{"formula": "HfIr3", "sg": "Pm-3m", "xc": "DFT-r2SCAN", "unit cell volume (4 atoms) [Å³]": 61.25}